Calculated properties

With r2SCAN meta-GGA, we obtain for ScPtSi in Pnma a unit cell volume (Z = 4) of 198.8 Å³ and a volume per atom of 16.57 Å³.
Calculations on Tl2BiP2S7 in C2/c with OFR2 yield a unit cell volume (Z = 8) of 2458 Å³ and a volume per atom of 25.60 Å³.
With DFT (PBEsol), we obtain for MnRh2Pb4 in P4/mmm (remark: not the ground state) a unit cell volume (7 atoms) of 147.6 Å³.
Calculations on Y2Pb2O7 in Fd-3m with DFT (PBE) yield a unit cell volume (Z = 8) of 1266 Å³.
Calculations on AuCd2InSe4 in Cm with PET-MAD-S 1.6 (machine-learned potential) yield a unit cell volume of 451.0 Å³, a number of atoms in the cell of 16 and a volume per atom of 28.19 Å³.
With PET-OMat-S (machine-learned potential), we obtain for NiAu2 in I4/mmm a unit cell volume (6 atoms) of 92.94 Å³.
With r2SCAN+rVV10, we obtain for VMoPt8 in P4/m a unit cell volume of 148.3 Å³, a number of formula units Z of 1 and a volume per atom of 14.83 Å³.
With DFT (PBEsol), we obtain for MgHgZn2S4 in P3m1 a unit cell volume (8 atoms) of 172.2 Å³.
With r2SCAN meta-GGA, we obtain for Mn3Ir in P6_3/mmc a unit cell volume of 91.13 Å³, a number of atoms in the cell of 8 and a volume per atom of 11.39 Å³.
With MACE-MPA-0 (machine-learned potential), we obtain for YTiO3 in Pm-3m a unit cell volume (Z = 1) of 59.25 Å³.
With PET-OMAD-S (machine-learned potential), we obtain for Cd2MgZn3S6 in Pm a unit cell volume (12 atoms) of 258.6 Å³.
With DFT (PBE), we obtain for NaInTe2 in I4/mcm a unit cell volume (16 atoms) of 515.5 Å³.
Calculations on AgNaSn2Br6 in R3 with HSE06 hybrid DFT yield a unit cell volume (hexagonal axes, 30 atoms) of 1043 Å³.
With optB88-vdW, we obtain for Ti2ZrC3 in I4/mmm a unit cell volume (12 atoms) of 135.9 Å³ and a volume per atom of 11.32 Å³.
Calculations on MnAlF5 in Immm with DFT (PBEsol) yield a unit cell volume (Z = 2) of 170.1 Å³.
With r2SCAN meta-GGA, we obtain for ZnHg3Te4 in Pmn2_1 a unit cell volume of 538.4 Å³ and a number of formula units Z of 2.